| Compound | Symmetry | Theory | Result |
|---|---|---|---|
| Ag1 Pt1 Ru6 | P2/m | MACE-MPA-0 (machine-learned potential) | conventional cell volume 115.9 Å³; number of formula units Z 1 |
| beta-tin silicon | - | r²SCAN | cell volume V 61.04 Å³; number of atoms in the cell 4 |
| CdZnTe2 | R3m | r²SCAN | cell volume V (hexagonal axes, 12 atoms) 381.9 Å³; volume per atom 31.83 Å³ |
| MgCuZn | Imma | SevenNet-l3i5 (machine-learned potential) | unit cell volume 185.0 Å³; number of atoms in the cell 12 |
| rhodium aluminide (RhAl) | P3m1 | GGA-PBE | unit cell volume 58.90 Å³; number of formula units Z 2 |
| Ga6 N5 P1 | P3m1 | PBE+D3 | unit cell volume (12 atoms) 154.1 Å³ |
| Co2(HPO2S)(HPO3)·2H2O | Pca21 | r2SCAN+rVV10 | conventional cell volume (72 atoms) 810.0 Å³ |
| Ag2TlInI4 | I422 | WC | unit cell volume 504.7 Å³; number of formula units Z 2; volume per atom 31.54 Å³ |
| Al1 N4 Sc2 Y1 | I-4m2 | r²SCAN | unit cell volume (Z = 2) 187.2 Å³ |
| S4 Se1 Te1 Y4 | C2/m | r²SCAN | cell volume 580.0 Å³; number of formula units Z 2; volume per atom 29.00 Å³ |
| Al4 B1 N6 Y1 | P3m1 | MACE-MPA-0 (machine-learned potential) | unit cell volume 134.0 Å³; number of atoms in the cell 12 |
| Al2 Ga1 In1 N4 | Pmm2 | GGA-PBE | unit-cell volume 94.04 Å³; number of formula units Z 1 |